First-principles data

## CuMnCaC (No. 129)
r²SCAN results
C11: 185 GPa
C12: 84.1 GPa
C13: 31.2 GPa
C33: 152 GPa
C44: 15.2 GPa
C66: 106 GPa

## Mn4YB4 (No. 13)
r²SCAN results
C44: 124 GPa
C55: 112 GPa
C66: 105 GPa
C15: -1.6 GPa
C25: -3.3 GPa
C35: -6.7 GPa

## MoV2CrO6 (No. 146)
r2SCAN+U and HSE06 results
C15: 8.0 GPa

## BiLa4SbSe2 (No. 10)
r2SCAN+rVV10 results
C44: 53.9 GPa
C55: 53.0 GPa
C66: 38.2 GPa
C15: -24.2 GPa
C25: 22.7 GPa
C35: 0.9 GPa